DFT results

r2SCAN predicts that pseudo-orthorhombic CaAl₂Si₂O₈ has a total magnetic moment of 0.00 μB per formula unit.
PBE predicts that VNiSi (F4̄3m) (remark: another spin order may be lower) has a total magnetic moment of 0.92 μB per formula unit.
r2SCAN+rVV10 gives KNaS₂O₇ (P1̄) a total magnetic moment of 0.00 μB per formula unit.
PBE+D3 predicts that ScNi2 (Fd-3m) has a total magnetic moment of 0.00 μB per formula unit.
TASK gives C₁₄H₂₀CuF₁₂N₂O₂ (P2/c) (remark: another spin order may be lower) a total magnetic moment of 0.98 μB per formula unit.
r2SCAN predicts that Tl₂I₃Br (I4mm) has a total magnetic moment of 0.00 μB per formula unit.
r2SCAN predicts that ZrMnIr₂ (P4/mmm) has a total magnetic moment of 0.00 μB per formula unit.
r2SCAN predicts that BaPb₂IF₅ (P4/nmm) has a total magnetic moment of 0.00 μB per formula unit.
r2SCAN predicts that GeMoF₆ (R3̄) (remark: another spin order may be lower) has a total magnetic moment of 2.0 μB per formula unit.
r2SCAN gives CoPtAl₆ (Cm) (remark: another spin order may be lower) a total magnetic moment of 1.47 μB per formula unit.
PBE+U gives Ca₂RuMnO₆ (P2₁/c) a total magnetic moment of 1.13 μB per formula unit.
PBE gives Ca₂Ir₂Ge (Immm) a total magnetic moment of 0.00 μB per formula unit.
PBE predicts that CrF2 (P21/c) (remark: other calculations of this phase find no net moment) has a total magnetic moment of 4.00 μB per formula unit.
r2SCAN+rVV10 predicts that pyrite-type OsS2 (Pa-3) has a total magnetic moment of 0.00 μB per formula unit.
r2SCAN+U predicts that La₁₀Zn₆O₂₁ (P2₁) has a total magnetic moment of 0.00 μB per formula unit.
r2SCAN predicts that MnAl₇W₁₂O₄₈ (P1) (remark: the magnetic order is undecided) has a total magnetic moment of 4.00 μB per formula unit.
PBE predicts that Cu₇VAs₄ (C2/c) has a total magnetic moment of 0.00 μB per formula unit.
r2SCAN+D4 gives IrTeBr (P6₃mc) a total magnetic moment of 0.00 μB per formula unit.
HSE06 gives SrCuF₆ (R3̄m) a total magnetic moment of 1.00 μB per formula unit.
r2SCAN predicts that Ta₃NbCo₂ (Fmm2) has a total magnetic moment of 0.00 μB per formula unit.
r2SCAN predicts that Nb₄Be₂C₅ (P3̄m1) has a total magnetic moment of 0.00 μB per formula unit.
r2SCAN gives Mn5Pd6Au (Immm) a total magnetic moment of 0.00 μB per formula unit.
PBEsol gives LuFe2CoC (P4/mmm) (remark: doubtful: two programs disagree under PBEsol; another spin order may be lower) a total magnetic moment of 1.85 μB per formula unit.
r2SCAN+U gives Rb₂Mn₅O₉ (P3̄m1) a total magnetic moment of 0.00 μB per formula unit.
r2SCAN+D4 predicts that RhSb₂ (P1̄) has a total magnetic moment of 0.00 μB per formula unit.
r2SCAN+U gives MnScO3 (Cc) a total magnetic moment of 4.0 μB per formula unit.
r2SCAN+rVV10 predicts that InSnNb₂S₄ (R3̄m) has a total magnetic moment of 0.00 μB per formula unit.
r2SCAN predicts that YTa₂CrC₄ (Cmcm) has a total magnetic moment of 0.00 μB per formula unit.
r2SCAN+U gives barite-type BaCrO₄ a total magnetic moment of 0.00 μB per formula unit.
PBEsol gives Zr4Ru7Si2Sb2 (Cmm2) a total magnetic moment of 0.00 μB per formula unit.
r2SCAN gives Li₂TiN₂ (P4₂/nmc) a total magnetic moment of 0.00 μB per formula unit.
r2SCAN predicts that KNiHfF₇ (Cmcm) (remark: another spin order may be lower) has a total magnetic moment of 2.0 μB per formula unit.